Computed values

r²SCAN gives a neutral yttrium antisite on the palladium site in YPdAs2 (yttrium palladium arsenide) in C2/m (32-atom host supercell) (remark: doubtful: the cells may differ in a second way, such as a distortion that only some of them made, so their differences needn't come from the stated change) an electronic DOS in a window of about ±0.4 eV centered on the Fermi energy of 0.506 states/eV per atom.
r²SCAN gives Sc5Pd6Ga in Immm an intensity reflection coefficient at 450 nm of 29 %, an intensity reflection coefficient at 550 nm of 38 %, an intensity reflection coefficient at 633 nm of 53 % and an intensity reflection coefficient at 650 nm of 56 %.
rev-vdW-DF2 gives ordered TiS0.8Se1.2 in C2/m (ordering with C2/m symmetry, 23% of pairs unlike) an average volume per atom of 20.4 Å3/atom.
r²SCAN gives Ca2MgIr3Si4 (calcium magnesium iridium silicide) in P-4m2 an intensity reflection coefficient at 450 nm of 47 %, an intensity reflection coefficient at 550 nm of 54 %, an intensity reflection coefficient at 633 nm of 67 % and an intensity reflection coefficient at 650 nm of 68 %.
r²SCAN predicts that Ca4Al intermetallic in Ibam has an average volume per atom of 37.6 Å3/atom.
r²SCAN with HSE06 band edges predicts that a substitutional nitrogen impurity at the arsenic site in FeAs4 (iron arsenide) in C222_1 (Wyckoff position 8c at (0.22, 0.48, 0.7)) has a (+1/0) level relative to the valence band maximum of 0.73 eV, a (+1/0) level's depth below the conduction band minimum of 0.77 eV, a (0/-1) level relative to the valence band maximum of 1.07 eV and a (0/-1) level's depth below the conduction band minimum of 0.42 eV.
r²SCAN gives MgAlCrS4 in Imma a square root of the a-axis mean-square displacement of Cr at 298 K of 0.077 Å, a root-mean-square displacement of chromium atoms along b at 298 K of 0.075 Å, an rms vibrational amplitude of chromium in the c direction at 298 K of 0.076 Å, a square root of the a-axis mean-square displacement of S at 298 K of 0.082 Å, a root-mean-square displacement of sulfur atoms along b at 298 K of 0.083 Å and an rms vibrational amplitude of sulfur in the c direction at 298 K of 0.082 Å.
HSE gives AgHg2AlTe4 (silver mercury aluminum telluride) in I-42m a theoretical band gap of 0.97 eV.